First-principles data

InAlTe3 (Cc), Al vacancy / r²SCAN+rVV10 with HSE06 band edges / photoluminescence linewidth at 300 K for recombination of a valence-band hole with the defect in charge state -2: 0.39 eV
Be2Sn2As3P (C2), O_P / r²SCAN with HSE06 band edges (remark: further charges may be stable) / free-to-bound emission linewidth at 300 K (electron capture in charge state +1): 0.33 eV
Pb5ZrTi4O15 (Cmm2), Eu_Pb, site 4e at 0 0.2 -0.01 / r²SCAN with HSE06 band edges / photoluminescence linewidth at 300 K for recombination of a valence-band hole with the defect in charge state 0: 0.45 eV
Pr2MoB2O9 (P-1), Si on B's site, site 2i at 0.24 0.75 0.84 / r²SCAN with HSE06 band edges / photoluminescence linewidth at 300 K for recombination of a valence-band hole with the defect in charge state 0: 0.75 eV
gamma-Mg2GeO4, N_O / r²SCAN with HSE06 band edges / photoluminescence linewidth at 300 K for recombination of a valence-band hole with the defect in charge state -1: 0.69 eV
ScGeSbO6 (P42nm), Cr_Sc / r²SCAN with HSE06 band edges (remark: further charges may be stable; Its formation energy is below zero at every Fermi level, so either the crystal takes up this defect in bulk, or a competing phase that would limit it isn't listed) / free-to-bound emission linewidth at 300 K (electron capture in charge state +1): 0.60 eV
Zn2TeSe (P3m1), V on Zn's site, site 1b at 1/3 2/3 0.47 / r²SCAN+rVV10 with HSE06 band edges / free-to-bound emission linewidth at 300 K (electron capture in charge state +1): 0.28 eV
BaTeO3 (P21/m), N_O, site 2e at 0.85 0.25 0.89 / r²SCAN with HSE06 band edges (remark: further charges may be stable) / free-to-bound emission linewidth at 300 K (electron capture in charge state 0): 0.53 eV